DFT (r2SCAN) gives V3AlN [#63] a magnitude of the N quadrupole coupling constant of 0.202 MHz and a highest ν_NQR(N) of 0.194 MHz.
r2SCAN+U predicts that GaAlVF6 [P312] has a magnitude of the Al quadrupole coupling constant of 1.20 MHz, a highest ν_NQR(Al) of 0.359 MHz, an EFG tensor eigenvalue V_zz for V of 1.58 ×10²¹ V/m², an electric field gradient asymmetry η at the vanadium nucleus of 0.00, a magnitude of the V quadrupole coupling constant of 1.99 MHz and a highest ν_NQR(V) of 0.427 MHz.
DFT (r2SCAN) predicts that LaNi4Pd [#65] has a magnitude of the Pd quadrupole coupling constant of 208 MHz and a highest ν_NQR(Pd) of 58.1 MHz.
DFT (r2SCAN) predicts that Sr2Ir4ZnGa3 [#115] has a magnitude of the Zn quadrupole coupling constant of 0.857 MHz and a highest ν_NQR(Zn) of 0.257 MHz.
DFT (r2SCAN) predicts that BaNbRuAs2 [#119] has a magnitude of the Nb quadrupole coupling constant of 61.4 MHz, a highest ν_NQR(Nb) of 10.2 MHz, an EFG tensor eigenvalue V_zz for Ru of 8.30 ×10²¹ V/m², an electric field gradient asymmetry η at the ruthenium nucleus of 0.00, a magnitude of the Ru quadrupole coupling constant of 92.4 MHz and a highest ν_NQR(Ru) of 27.7 MHz.
DFT (r2SCAN) predicts that MgRuIn4 [#140] has a magnitude of the Ru quadrupole coupling constant of 48.1 MHz, a highest ν_NQR(Ru) of 14.4 MHz, an EFG tensor eigenvalue V_zz for In of -15.8 ×10²¹ V/m², an electric field gradient asymmetry η at the indium nucleus of 0.87, a magnitude of the In quadrupole coupling constant of 294 MHz and a highest ν_NQR(In) of 45.9 MHz.
r2SCAN+rVV10 predicts that Y6Ge2AsSe3 [#12] has a magnitude of the As quadrupole coupling constant of 12.3 MHz and a highest ν_NQR(As) of 6.45 MHz.
r2SCAN+rVV10 gives CsCu2TaSe4 [#40] a magnitude of the Ta quadrupole coupling constant of 432 MHz and a highest ν_NQR(Ta) of 92.6 MHz.
DFT (r2SCAN) gives SrNiGa4 [Cmcm] a magnitude of the Ni quadrupole coupling constant of 5.21 MHz and a highest ν_NQR(Ni) of 2.66 MHz.
r2SCAN+U gives Tl2PbNiF6 [#59] a magnitude of the Ni quadrupole coupling constant of 1.58 MHz and a highest ν_NQR(Ni) of 0.789 MHz.
DFT (r2SCAN) predicts that MgPtZn4 [#191] has a magnitude of the Zn quadrupole coupling constant of 8.26 MHz and a highest ν_NQR(Zn) of 2.48 MHz.
DFT (r2SCAN) predicts that VCuSi2 [#129] has a magnitude of the Cu quadrupole coupling constant of 9.93 MHz and a highest ν_NQR(Cu) of 4.97 MHz.